DFT results

According to PBE, ordered Ga0.5Al0.5Sb (C2/m) has a conventional cell volume (8 atoms) of 191.0 Å³.

According to SevenNet-0 (machine-learned potential), the Ba-Zr-In-Sn compound BaZrIn3Sn3 (P4mm) (remark: doubtful: it relaxed to a cell whose proportions differ from the given one's by over 8%) has a cell volume V of 221.8 Å³, a number of atoms in the cell of 8 and a volume per atom of 27.73 Å³.

At the PBEsol level, AlB2-type ZrB2 (P6/mmm) shows a unit cell volume of 30.23 Å³ and a number of atoms in the cell of 3.

At the MACE-MPA-0+D3(BJ) (machine-learned potential) level, urea phase I (CH4N2O) shows a unit cell volume of 150.1 Å³ and a number of atoms in the cell of 16.